Simulation summary

Q: What does r2SCAN+rVV10 give for As<sub>34</sub>In<sub>9</sub>Se<sub>57</sub> glass (remark: a learned potential made the glass)?
A: The average BEC of As is 1.58 e, the average BEC of In is 2.96 e and the average BEC of Se is -1.42 e.

Q: What does r2SCAN + SOC give for holes in Pb<sub>2</sub>CdUO<sub>6</sub> (P2<sub>1</sub>/c)?
A: The (PF/τ)_max (300 K) is 9.8 ×10¹⁰ W/(m K² s) and the (PF/τ)_max (600 K) is 16 ×10¹⁰ W/(m K² s).

Q: What does r2SCAN give for TaCo<sub>4</sub>Ga<sub>3</sub> (I4/mmm)?
A: The calculated energy band gap is 0.00 eV.

Task: estimate the r2SCAN+rVV10 result for 75SiO<sub>2</sub>–25TiO<sub>2</sub> glass (mol%) (remark: a learned potential made the glass).
Answer: Cahill–Pohl κ<sub>min</sub> at room temperature 0.98 W/(m·K), κ<sub>min</sub> (Cahill-Pohl, high-T limit) 1.1 W/(m·K), longitudinal sound velocity v<sub>l</sub> 5.62 km/s and shear wave speed 3.21 km/s